Computed values

[LDA] PdIn in P63/mmc: unit cell volume (Z = 2) = 77.17 Å³
[OFR2] AgZnScSe3 in Cm: conventional cell volume = 303.8 Å³, number of formula units Z = 2